Calculated properties

| formula | symmetry | functional | remark | net magnetic moment per f.u. [μ_B] |
|---|---|---|---|---|
| Ho5Pt3 | P4/ncc | DFT (PBEsol) | 4f moments left out | 0.00 |
| BiScRuO6 | P-31c | DFT (r2SCAN) | - | 2.16 |
| AlHf2O3 | No. 11 | DFT (r2SCAN) | - | 0.00 |
| Ru2GaAlGe | I41/amd | DFT (r2SCAN) | - | 0.00 |
| BiIn2IrO8 | No. 65 | TM | other calculations of this phase find no net moment | 1.89 |
| Se6TaV2Zr | No. 4 | r2SCAN+rVV10 | the magnetic order is undecided | 2.94 |
| cubic LaFeO3 | Pm-3m | TM | another spin order may be lower | 2.71 |
| Cs5GdSe4 | No. 59 | DFT (PBE) | - | 7.0 |
| Br3C4Ce4 | No. 2 | DFT (r2SCAN) | - | 0.00 |
| B2O3 | Cc | r2SCAN0 | - | 0.00 |
| spinel cadmium indium selenide | - | r2SCAN+rVV10 | - | 0.00 |
| BrClCo | No. 31 | DFT (r2SCAN) | - | 0.00 |